Calculated properties

## Hg3CdS4 in P-43m
GGA-PBEsol results
bulk modulus: 61 GPa

## Al2ReW in Pmma
r²SCAN results
bulk modulus: 218 GPa

## TaNb2C3 in P-3m1
r²SCAN results
bulk modulus: 320 GPa

## LiHf2 in I4/mmm
r²SCAN results
bulk modulus: 48 GPa

## Co2P in Fm-3m
GGA-PBEsol results
bulk modulus: 251 GPa

## Pd4Ti4MgLi in P4/mmm
r²SCAN results
bulk modulus: 122 GPa

## Mg2TeSe in Cm
PET-OMAD-S (machine-learned potential) results
bulk modulus: 38 GPa

## rock-salt PbSe
GGA-PBEsol results
bulk modulus: 54 GPa
observed: bulk modulus 47.7 GPa (cubic, from elastic constants)

## Ir4YLaP4 in P4mm
r²SCAN results
bulk modulus: 193 GPa

## sudburyite (PdSb) in P63/mmc
GGA-PBEsol results
bulk modulus: 122 GPa

## Ni12SrB6 in R-3m
r²SCAN results
bulk modulus: 186 GPa

## B2AsSb in P-4m2, +2.4% (001) biaxial strain
GGA-PBEsol results
bulk modulus: 103 GPa